First-principles data

| Crystal | Space group | Case | Functional | Result |
|---|---|---|---|---|
| SrZn2 | P63/mmc | - | DFT-r2SCAN | principal EFG component Vzz at the Sr site 1.26 ×10²¹ V/m²; asymmetry parameter of the electric field gradient at Sr 0.00; abs(CQ) for Sr 9.27 MHz; highest nuclear quadrupole resonance frequency of strontium 1.55 MHz |
| petedunnite (CaZnSi2O6) | C2/c | N on O's site, site 8f at 0.15 0.02 0.01, in the growth that favours it most | r2SCAN with HSE06 band edges | formation energy E_f of the defect with charge +1 for a Fermi level at the top of the valence band 2.31 eV; formation energy E_f of the defect with charge 0 for a Fermi level at the top of the valence band 2.71 eV; formation energy E_f of the defect with charge -1 for a Fermi level at the top of the valence band 4.58 eV |